| Crystal | Space group | Functional | Valence-band effective DOS at 300 K [cm⁻³] | Energy offset ΔE to the next same-spin valence band [eV] | E_VBM − E_VBM(opposite spin) [eV] |
|---|---|---|---|---|---|
| C14H30CuN8O2S2 | P-1 | r²SCAN+rVV10 | 1.9e+20 | 0.65 | 0.51 |
| lead copper chloride Pb2Cu2Cl7 | C2/m | r²SCAN+rVV10 | 1.9e+20 | 0.00 | 0.21 |
| GdPdSbO6 | P312 | DFT (r2SCAN) | 6.3e+20 | 0.06 | 0.02 |
| Ni2MnV3(PO4)6 | P1 | r²SCAN+U | 5.5e+20 | 0.11 | 1.69 |
| TlCu2TeCl8 | P-1 | r²SCAN+rVV10 | 1.5e+20 | 0.32 | 0.43 |